Simulation summary

When KLu2CuS4 (space group Cmcm) is calculated with r2SCAN + spin-orbit coupling, the valence-band spin-splitting energy is 0.00 meV, the valence-band spin-splitting strength α_v is 0.00 eV Å, the CB spin splitting is 0.00 meV and the linear spin-splitting coefficient of the conduction band is 0.00 eV Å.
When SrB6 (space group Pm-3m) is calculated with r²SCAN, the atomic volume is 10.5 Å³ per atom.
We ran r2SCAN shifted to the HSE06 gap on KSeO₂Cl (space group P2₁/m) and found that its long-wavelength index of refraction is 1.89, its high-frequency relative permittivity is 3.58, its RI at 589 nm is 2.04, its long-wavelength birefringence is 0.564, its birefringence Δn at 589 nm is 0.853 and its direct absorption edge (α = 1 μm⁻¹) is 3.01 eV.
We ran r²SCAN on HfTiMnIr (space group F-43m) and found that its 400–700 nm absorption cross section per volume of a sphere in water in the small-particle limit is 7.3 μm²/μm³ and its 700–1350 nm absorption cross section per volume of a sphere in water in the small-particle limit is 2.5 μm²/μm³.
When TlSrMoF6 (space group P-31c) is calculated with r2SCAN+U, the minimum Mo–F interatomic distance is 2.07 angstrom, the minimum Sr–F interatomic distance is 2.43 angstrom and the minimum Tl–F interatomic distance is 2.77 angstrom.
When Ag4HgGe2S7 (space group Cc) is calculated with r²SCAN, the number of 4d electrons per silver atom in filled states is 9.8, the centroid of the occupied Ag 4d PDOS (E_VBM = 0) is -2.98 eV, the number of 5d electrons per mercury atom in filled states is 9.9, the centroid of the occupied Hg 5d PDOS (E_VBM = 0) is -6.79 eV, the number of 4s electrons per germanium atom in filled states is 1.2 and the centroid of the occupied Ge 4s PDOS (E_VBM = 0) is -10.52 eV.
We ran r2SCAN+rVV10 with HSE06 band edges on the 6H SiC(0001)B/RuAs₂(010) heterojunction and found that its valence-band offset (film minus the substrate) is -0.66 eV and its conduction-band offset (film minus the substrate) is 1.25 eV.
When the vacancy–Ge complex (V_C–Ge_C) in cubic diamond (C) is calculated with r²SCAN, the transition level ε(0/+) measured from the VBM is 0.19 eV, the transition level ε(−/0) measured from the VBM is 1.52 eV and the transition level ε(2−/−) measured from the VBM is 2.37 eV.
We ran r2SCAN+rVV10 with HSE06 band edges on the InGaZnO₄(112̄0)/PbSe(111) heterojunction and found that its valence-band offset (film minus the substrate) is -2.42 eV and its conduction-band offset (film minus the substrate) is 0.252 eV.
We ran r2SCAN+D3(BJ) on LiAgCl2 (space group I-42d) and found that its heat of formation is -1.35 eV per atom.
When Y₆Sb₂AsSe₃ (space group C2/m) is calculated with r2SCAN+rVV10, the total DOS at the Fermi energy calculated with SOC is 0.34 per eV per atom.
When V2Ga (space group Pnma) is calculated with r²SCAN, the total magnetic moment per atom is 0.04 μB/atom.
When InSbTe₃ (space group P2₁/m) is calculated with r2SCAN+rVV10, the average phonon frequency is 92 cm^-1, the first-moment Debye temperature is 176 K, the largest gap in the phonon spectrum is 0 cm^-1, the ZPE is 17.1 meV per atom and the mass-specific isochoric heat capacity at 298 K is 0.198 J/g·K.
We ran HSE06 on a Ti dopant on a Sc site (Ti_Sc) in ScSrSb (space group P4/nmm) (1 in 8) and found that its electronic density of states near the Fermi level (within about 0.4 eV) is 0.491 states/eV per atom, its spin polarisation in the vicinity of the Fermi level is 19.80 %, its total spin magnetic moment of the cell is 0.938 μB and its maximum site-projected spin moment is 1.922 μB.
We ran r2SCAN+rVV10 on La6PtAs2S3 (space group C2/m) and found that its volume magnetization μ_0M is 0.016 T and its spin polarization at the Fermi level is 7 %.
We ran r²SCAN on Mo₂N₃ (space group Cm) and found that its interband ε_2 at 0.5 eV is 6.5, its interband ε_2 at 0.75 eV is 6.4, its interband ε_2 at 1 eV is 7.0, its interband ε_2 at 1.25 eV is 10, its interband ε_2 at 1.5 eV is 12 and its interband ε_2 at 2 eV is 15.
We ran r2SCAN with HSE06 band edges on an Al dopant on a Ge site (Al_Ge) in SnGe₃O₈ (space group Immm) (site 4f at 0.25 0.5 0) (remark: further charges may be stable) and found that its full width at half maximum of the emission band at 300 K for electron capture at charge 0 is 0.68 eV.
When Pd3Ag (space group Imm2) is calculated with r²SCAN, the orbital-resolved DOS at E_F for Pd 4d (eV⁻¹ per Pd atom) is 1.26 and the orbital-resolved DOS at E_F for Ag 4d (eV⁻¹ per Ag atom) is 0.069.
We ran r²SCAN on Zr₂Sc₃N₄ (space group C2/m) and found that its spectral width of the indefinite-permittivity range is 0.00 eV and its mean imaginary dielectric constant ε₂ due to interband transitions at wavelengths of 800 to 2500 nm is 25.
We ran r²SCAN on MgY₄Ge₄ (space group Pnma) and found that its Ge–Ge nearest-neighbor distance is 2.56 angstrom, its minimum Mg–Ge interatomic distance is 2.73 angstrom and its minimum Y–Ge interatomic distance is 2.85 angstrom.
We ran r2SCAN+rVV10 on Bi₂AgSbO₆ (space group P2₁) and found that its atomic volume is 14.1 Å³ per atom.
When KCsSiTeSe₂ (space group P1̄) is calculated with r2SCAN+rVV10, the mean net atomic charge of Cs from Bader analysis is 0.80 e, the mean net atomic charge of K from Bader analysis is 0.82 e, the mean net atomic charge of Si from Bader analysis is 1.74 e, the mean net atomic charge of Te from Bader analysis is -0.77 e and the mean net atomic charge of Se from Bader analysis is -1.30 e.
We ran HSE06 on Hf₂CdTeO₈ (space group Cmmm) and found that its computed smallest direct band-gap energy E_g,dir is 4.13 eV, its computed SOC-corrected band gap is 3.79 eV and its computed minimum direct band gap with spin-orbit coupling is 4.14 eV.
We ran r²SCAN on SnNiCoZr (space group F4̄3m) and found that its spectral position of the reflectivity minimum is 500 nm and its reflectance at the dip is 42 %.
When In₃MgAs₃Te (space group C2/m) is calculated with r2SCAN+rVV10, the atomic volume is 29.3 Å³ per atom.
When ClF₆ (space group Im3̄m) is calculated with r²SCAN, the total magnetic moment per atom is 0.00 μB/atom.
We ran r²SCAN on MoRh2Ir (space group Cmcm) and found that its orbital-resolved DOS at E_F for Mo 4d (eV⁻¹ per Mo atom) is 0.68, its orbital-resolved DOS at E_F for Rh 4d (eV⁻¹ per Rh atom) is 0.72 and its orbital-resolved DOS at E_F for Ir 5d (eV⁻¹ per Ir atom) is 0.66.
We ran r2SCAN with HSE06 band edges on a Se-site vacancy (V_Se) in wurtz-kesterite SnZnLi₂Se₄ (site 2a at 0.87 0.35 0.75) (remark: further charges may be stable) and found that its number of unpaired electrons in the +2 charge state is 0.00, its number of unpaired electrons in the +1 charge state is 1 and its number of unpaired electrons in the 0 charge state is 0.00.
When the (001) facet of ZrBaN₂ (space group P4/nmm) (Ba termination above N) is calculated with r²SCAN, the mean in-plane tensile surface stress is 2.2 N/m.
We ran r²SCAN on ScPS (space group Pnma) and found that its atomic volume is 17.0 Å³ per atom.
We ran r2SCAN+rVV10 on Pd₃Na₄Ge₄ (space group P4/mnc) and found that its atomic volume is 19.2 Å³ per atom.
We ran HSE06 on AgYNa₂I₅Br (space group P1) and found that its Debye temperature from elastic constants is 103.4 K.